orthorhombic Hg₂MgS₃ (Cmc2₁)
functional: GW (G0W0@PBEsol)
computed electronic band gap: 1.4 eV

monoclinic Ir₂MnCa₂ (C2/c)
functional: r2SCAN
g(EF): 0.70 per eV per atom

monoclinic Au₆RuHf₂ (C2/m)
functional: r2SCAN
mean interband ε″ (800–2500 nm): 29

rhombohedral AuFr₃S₂ (R3̄c)
functional: r2SCAN+rVV10
shortest Au–S distance: 2.32 Å
shortest Fr–S distance: 3.54 Å